DFT results

Within r²SCAN with HSE06 band edges, Er vacancy in ErCuS2 (Pnma) (in the growth that favours it most) is found to have a formation energy with Fermi level in mid gap of 0.94 eV.
N on Se's site in HgCd2Te2Se (Cmc21) (in the growth that favours it most) was studied in r²SCAN+rVV10 with HSE06 band edges, where its formation energy with Fermi level in mid gap equals 3.52 eV.